Calculated properties

NbSn₂ [Fddd] by PBEsol -> volume of the conventional unit cell 1051 Å³, number of formula units Z 16
KGdO₂ [R3̄m] by r2SCAN -> unit cell volume (hexagonal axes, Z = 3) 199.6 Å³
LiBiH6 [P312] by LDA -> conventional cell volume 75.89 Å³, number of atoms in the cell 8
CoAl [P6̄m2] by PET-OMat-S (machine-learned potential) -> cell volume V (2 atoms) 24.58 Å³
TiMo [Pm3̄m] by r2SCAN -> cell volume V 31.44 Å³, number of formula units Z 1
Ba3SbBO3 [P63/mmc] by PBE -> conventional cell volume 401.9 Å³, number of atoms in the cell 16
CaSc₂TiO₆ [R3̄] by PBEsol -> volume of the conventional unit cell (hexagonal axes, Z = 3) 389.9 Å³
Er2Cu2O5 [Pna21] by r2SCAN -> unit cell volume 457.6 Å³, number of atoms in the cell 36
BaSnZr₂O₆ [Pmm2] by SevenNet-0 (machine-learned potential) -> unit-cell volume 153.7 Å³, number of formula units Z 1
La₄TaAs₂Te [P2/m] by r2SCAN -> cell volume 246.3 Å³, number of atoms in the cell 8
NiFe2SiO6 [P-1] by r2SCAN+U -> unit cell volume 210.4 Å³, number of atoms in the cell 20, volume per atom 10.52 Å³
CoPdCu4Zn6 [I4/mmm] by r2SCAN -> unit-cell volume 300.9 Å³, number of atoms in the cell 24
BaZnI₄ [P2₁/c] by r2SCAN -> cell volume 2068 Å³, number of atoms in the cell 48
InAl₃P₄ [P3m1] by PET-OMat-S (machine-learned potential) -> unit cell volume 177.3 Å³, number of atoms in the cell 8
Mg2SnTiO6 [Pmm2] by PBEsol -> volume of the unit cell 131.0 Å³, number of formula units Z 1
HfV₅W₂ [I4/mmm] by PBEsol -> volume of the conventional unit cell (Z = 2) 232.2 Å³, volume per atom 14.51 Å³